DFT results

According to DFT (r2SCAN), niobium gallium carbide in R-3m has a DOS within ~0.2 eV of E_F of 0.433 states/eV per atom and an average v_F of 5.039 10⁵ m/s.
According to DFT (r2SCAN), Sn4Ir2Rh in C2/m has a ρλ figure of merit along the worst transport axis of 39.0 ×10⁻¹⁶ Ω m².
According to DFT (PBEsol), Ru6Ti2B in Fm-3m has a lowest zone-center optical phonon frequency (negative if imaginary) of 95.80 cm⁻¹, an e-ph coupling constant of 1.473 and an average distance an electron travels between collisions at 300 K of 2.060 nm.
At the DFT (r2SCAN) level, LaRuGa3 in Pm-3m shows a wavelength of the dip in reflectivity of 540 nm and a reflectance at the dip minimum of 40 %.
According to DFT (r2SCAN), the (112) Cs2Se2S surface in Pmn21 has a surface energy γ of 0.19 J/m2.
According to r²SCAN+rVV10 with HSE06 band edges, interstitial H in Mg2CdSe3 in Cc has a (+/-) charge transition level above the VBM of 1.81 eV and a (+/-) charge transition level below the CBM of 1.07 eV.
According to DFT (r2SCAN), the (10-12) Ti3C2N surface in P-3m1 has a surface energy γ of 1.63 J/m2.
According to r²SCAN shifted to the HSE06 gap, BiLaNaKO5 in P4/nmm has a static refractive index n(0) of 1.91, a high-frequency relative permittivity of 3.64, a n(589 nm) of 1.99, a static electronic birefringence of 0.013, a birefringence (λ = 589 nm) of 0.016 and a constringence of 13.
At the r²SCAN+rVV10 level, letovicite (N3H13S2O8) shows an electron effective mass m* of 0.52 mₑ.
At the DFT (r2SCAN) level, Dy4B4O11F2 in C2/c (remark: 4f levels left out) shows a pressure derivative of the band gap of 15.6 meV/GPa, a theoretical band gap volume deformation potential of -2.50 eV, a theoretical logarithmic volume derivative of the minimum direct bandgap of -2.40 eV and a bulk modulus of 160 GPa.
At the DFT (r2SCAN) level, ZnRu4Si3 in P4/mmm shows a bulk modulus B_0 of 264 GPa.
At the hybrid DFT (HSE06) level, CaAs2P in P-1 shows a cell volume per atom of 22.3 Å3/atom.